Simulation summary

formula, space group, functional, remark, result
rhombohedral RbCu2PuBr6, "R-3, #148", r2SCAN+rVV10, -, net magnetic moment per formula unit 0.00 μB
orthorhombic RbMnAlF6, "Imma, #74", r2SCAN+U, -, magnetic moment per formula unit 0.00 μB
triclinic Sr2LaRuO6, "P-1, #2", r2SCAN, not the ground state, total magnetic moment 3.0 μB/formula unit
L21 Co2TiAl, -, optB86b-vdW, -, total magnetic moment 0.99 μB/formula unit
triclinic TiBrCl2, "P1, #1", HSE06+D3(BJ), another spin order may be lower, magnetic moment 1.0 μB per formula unit
rhombohedral Rb4MgW2O6F6, "R-3m, #166", r2SCAN, -, net moment per formula unit 0.00 μB
KNaPtH6, F-43m, r2SCAN, -, total magnetic moment 0.00 μB per formula unit
(COS)(PF5)7, P3m1, r2SCAN+rVV10, -, magnetic moment per formula unit 0.00 μB
spinel ZnCr2S4, Fd-3m, LAK, -, total spin moment 6.00 μB per formula unit
orthorhombic YPaB8, "Cmmm, #65", r2SCAN, -, total spin moment 0.00 μB per formula unit
trigonal VSnS3Te, "P3m1, #156", LDA, another spin order may be lower, total spin moment 1.07 μB/formula unit
triclinic FeN4, "P-1, #2", r2SCAN, -, total spin moment 0.00 μB/formula unit
VRuCoIn, P4mm, r2SCAN, another spin order may be lower, magnetic moment per formula unit 1.19 μB
PrPd2In, Fm-3m, r2SCAN, "doubtful: the run may have ended in a false, metastable or unconverged electronic or spin state; other calculations of this phase find no net moment", magnetic moment 2.2 μB/formula unit
rhombohedral MnRu4Ga3, "R-3m, #166", SCAN+rVV10, not the ground state, magnetic moment 2.15 μB/formula unit
trigonal Ba9Ca17PdO27, "P3m1, #156", r2SCAN0, the magnetic order is undecided, total magnetic moment 2.00 μB/formula unit
trigonal Rh3Ni2Cu, "P3m1, #156", SCAN, another spin order may be lower, total spin moment 2.81 μB/formula unit
cubic Ni2CuAl, "Fm-3m, #225", r2SCAN, the magnetic order is undecided, total magnetic moment 0.31 μB per formula unit
tetragonal BaSrAu4O8, "I-4, #82", r2SCAN, -, net magnetic moment 0.00 μB/formula unit
SbTe2, P-3m1, vdW-DF3-opt2, -, net moment per formula unit 0.00 μB
cubic Ba2RuGaO6, "Fm-3m, #225", v2-sregTM, not the ground state, magnetic moment 3.0 μB per formula unit
infinite-layer CaFeO2, "P4/mmm, #123", r2SCAN, other calculations of this phase find no net moment, magnetic moment per formula unit 3.53 μB
rhombohedral La2Ni17, "R-3m, #166", r2SCAN, -, total spin moment per formula unit 8.82 μB
orthorhombic Sc2BiTe, "Pbcm, #57", r2SCAN, -, net magnetic moment 0.00 μB/formula unit
orthorhombic CuNi6O8, "Immm, #71", r2SCAN, -, total magnetic moment 0.81 μB/formula unit
Li3AlTeO6, C2, r2SCAN, -, magnetic moment per formula unit 0.00 μB
Th2RuTe, P63/mmc, PBE, -, magnetic moment per formula unit 0.00 μB
orthorhombic FeGeO3, "Pmma, #51", r2SCAN+U, -, net moment per formula unit 0.00 μB
orthorhombic CoP, "Cmc2_1, #36", r2SCAN, -, net moment per formula unit 0.00 μB
orthorhombic YCuSi2, "Cmcm, #63", r2SCAN+rVV10, -, total spin moment per formula unit 0.00 μB
Sc3CoPd, Fmmm, r2SCAN, -, net moment 0.00 μB/formula unit
CaCoSi2O6 pyroxene, -, PBE, -, net magnetic moment per formula unit 0.00 μB